Calculated properties

As measured, KNbO3 (Amm2) has an electronic permittivity of 4.69. At the r2SCAN level, rhombohedral KNbO3 in R3m shows an ion-clamped dielectric constant of 4.87, a minimum optical phonon frequency at q = 0 of 185 cm^-1, a highest Γ-point phonon frequency including LO–TO splitting of 819 cm^-1 and a mean wavenumber of the polar vibrational modes of 247 cm^-1.

At the r2SCAN+rVV10 level, LaInBi2 in P4/mmm, no. 123 shows a bare intraband plasma frequency ħω_p of 6.72 eV, a minimum unscreened ħω_p over polarizations of 5.32 eV, a lowest plasmon frequency of 12.58 eV, a negative of the ratio of the real to the imaginary part of the permittivity at 633 nm of 0.58, a solar absorptance at zero transmittance of 27 % and a visible light transmission (VLT) through a 10 nm film of 27 %.

At the PBEsol level, Mg2Si in Fm-3m (+2% biaxial strain in the (111) plane, other dimensions held) shows a lowest zone-center optical phonon frequency (negative if imaginary) of 245.9 cm^-1.

At the r2SCAN+rVV10 level, K4HgP2 in R-3m, no. 166 (for T = 300 K) shows a lattice thermal conductivity along the a axis of 1.5 W/mK, a b-axis lattice thermal conductivity of 1.5 W/mK and a lattice part of the thermal conductivity along c of 1.4 W/mK.

According to r2SCAN, LiTl3Mo2O8 in P63mc, no. 186 has a shortest Mo–O bond length of 1.74 Å, a shortest Li–O bond length of 1.86 Å and a shortest Tl–O bond length of 2.61 Å.

According to HSE06, the Si_Ge–N_O center in rutile germanium oxide in P42/mnm, no. 136 (remark: N_O–Si_Ge(+4) has rearranged away from the named sites) has a metastable transition level (4+/3+) above E_v of 0.80 eV and a metastable transition level (4+/3+) below E_c of 2.94 eV.

According to r2SCAN, the (111) facet of TaMo2Be2 in P4/mbm, no. 127 has a work function Φ of 4.54 eV.

At the r2SCAN+SOC level, ordered Ba0.5Ca0.5CdAg in P-3m1, no. 164 (cell parameters taken from BaCaAu2Ag2) shows a density of electronic states g(E) within roughly 0.2 eV on either side of the Fermi level of 0.586 states/eV per atom.

According to r2SCAN with hybrid band edges, the 4H-SiC/Ta0.8Sc0.2O1.97N0.22 interface (remark: a learned potential made the glass; this method failed a lab check: barrier for electrons) has a conduction band offset (barrier for electrons) of 0.155 eV.

At the r2SCAN+rVV10 level, SnF3(100) with an Au(100) overlayer shows a minimum distance across the interface d_min of 2.55 Å and an interface dipole of -0.278 eV.

According to r2SCAN+rVV10, La2Hf2O7(110) with a ZnSnP2(110) overlayer has an interfacial work of separation of 0.82 J/m2, a minimum distance across the interface d_min of 2.03 Å and an interface dipole of 1.51 eV.

According to r2SCAN, Ti2FeN in R-3m, no. 166 has an average volume per atom of 12.1 Å³/atom.